Simulation summary

- (102) tetragonal Mn₃Ni₂₄Ge₅ surface (space group P4/mmm): r2SCAN surface energy γ 2.4 J/m2
- Hf2N (space group P-3m1), (10-10) surface, 16.7 Å film: r2SCAN+SOC (remark: doubtful: it includes the strain energy of another functional's geometry) surface energy γ 2.8 J/m2
- Li3Pd2Be13 (space group P-6m2), (10-12) surface: PBEsol surface energy γ 2.1 J/m2
- (101̄7) rhombohedral Sr₃MgCdSb₂Te₂ surface (space group R3m): r2SCAN+rVV10 surface energy γ 0.5 J/m2
- cinnabar (mercury(II) sulfide), (101̄0) surface: r2SCAN surface energy γ 0.2 J/m2
- (110) cubic MnRhSb surface (space group F4̄3m), t_film = 8.5 Å: HSE06 (remark: doubtful: it includes the strain energy of another functional's geometry) surface energy γ 1.1 J/m2
- (101̄0) trigonal Pt₂Ga₂Ge surface (space group P3̄m1): r2SCAN (remark: perhaps lowered by a distortion) surface energy γ 0.8 J/m2
- LaAg3Zn2 (space group P63/mmc), (10-10) surface, 11.8 Å film: r2SCAN+SOC (remark: doubtful: it includes the strain energy of another functional's geometry) surface energy γ 1.1 J/m2
- (110) tetragonal KAgSe surface (space group P4/nmm), terminated by a half layer of Ag over KSe: r2SCAN+rVV10 surface energy γ 0.4 J/m2
- (112̄3) rhombohedral Ca₂Mg₂Cu₆Zn₉ surface (space group R3̄m): r2SCAN surface energy γ 1.1 J/m2
- (001) monoclinic InGaZrSn₄O₁₃ surface (space group C2/m): r2SCAN surface energy γ 1.2 J/m2
- tetragonal manganese selenogallate (MnGa₂Se₄) (space group P4̄2m), (101) surface, terminated by a half layer of GaSe₂ over Se: r2SCAN+rVV10 surface energy γ 0.7 J/m2
- (010) orthorhombic BaCaZnAs₂ surface (space group Cmc2₁), t_film = 8.5 Å: PBEsol surface energy γ 0.7 J/m2
- (311) cubic Ho₂MgTe₄ surface (space group Fd3̄m): r2SCAN+rVV10 surface energy γ 0.7 J/m2
- (112̄0) hexagonal Hf₂PdP₂ surface (space group P6₃/mmc), t_film = 7.8 Å: HSE06 (remark: doubtful: it includes the strain energy of another functional's geometry) surface energy γ 1.5 J/m2
- (110) orthorhombic LaGa₄Al surface (space group Cmcm), t_film = 4.3 Å: SG4 (remark: doubtful: it includes the strain energy of another functional's geometry) surface energy γ 1.0 J/m2
- (010) orthorhombic La₁₆MnO₁₆Se₃S₈ surface (space group Fmm2): r2SCAN surface energy γ 0.8 J/m2
- (011) orthorhombic ScTe₂ surface (space group Immm): r2SCAN+rVV10 surface energy γ 0.4 J/m2
- SnSiS3 (space group P21/c), (110) surface, ending in S (out of 3 S) over S, S (out of SnS), Si, Si, S, Sn (out of SnS), 2 S (out of 3 S) and Sn: r2SCAN+rVV10 surface energy γ 0.3 J/m2
- (101̄1) h-zirconium ruthenium phosphide surface (space group P6̄2m): r2SCAN surface energy γ 2.0 J/m2
- ZrSb (space group Cmcm), (010) surface: r2SCAN surface energy γ 0.9 J/m2
- (210) inverse perovskite La₃SnN surface: r2SCAN surface energy γ 1.0 J/m2
- (101̄0) hexagonal Zr₃Ta₃Si₂B surface (space group P6̄2m): r2SCAN surface energy γ 2.4 J/m2
- (010) orthorhombic Pb₅Se₃Te₂ surface (space group Immm), t_film = 12.5 Å: r2SCAN+rVV10+SOC (remark: doubtful: it includes the strain energy of another functional's geometry) surface energy γ 0.3 J/m2